Simulation summary

- Y3CuSiS7 (P63): r2SCAN most intense Raman peak 401 cm^-1, integrated intensity of the strongest Raman line as a percentage of the total 30, absolute Raman scattering efficiency of the strongest line 450 ×10⁻⁹ per cm per sr, Raman scattering efficiency dS/dΩ summed over all modes 1500 ×10⁻⁹ per cm per sr, mean optical dielectric constant 6.84
- Cs₃KW₂S₈ (P3̄m1): r2SCAN+rVV10 hole eff. mass (ab plane) 2.2 m0, c-axis hole effective mass 4.9 m0
- Mo₂ReSnS₈ (Pmm2), 57% unlike-species pairs, Pmm2 ordering: HSEsol calculated energy band gap 0.00 eV
- non-crystalline ITZO (Sn:Zn:In = 40:36:24): r2SCAN+rVV10 (remark: a learned potential made the glass) κ_min (Cahill-Pohl, 300 K) 0.93 W/(m·K), high-temperature amorphous limit of thermal conductivity (Cahill–Pohl) 1.0 W/(m·K), longitudinal sound speed cL 4.96 km/s, transverse sound velocity vt 2.59 km/s
- BaCuTe2O7 (Ama2): r2SCAN phonon contribution to the Helmholtz free energy (T = 50 K) 64 meV per atom, phonon contribution to the Helmholtz free energy (T = 100 K) 62 meV per atom, phonon contribution to the Helmholtz free energy (T = 200 K) 51 meV per atom, phonon contribution to the Helmholtz free energy (T = 298 K) 33 meV per atom, phonon contribution to the Helmholtz free energy (T = 600 K) -60 meV per atom, phonon contribution to the Helmholtz free energy (T = 1000 K) -239 meV per atom
- Ta₅Ru (C2/m): r2SCAN average distance from the Ru site to its 8 nearest neighbors 2.776 Å
- FePt2Ag (R-3m): r2SCAN+SOC orbital moment of Fe for c-axis magnetisation 0.082 Bohr magnetons
- SrCo₂Zn₃ (P6/mmm): r2SCAN net magnetization 0.00 μB per atom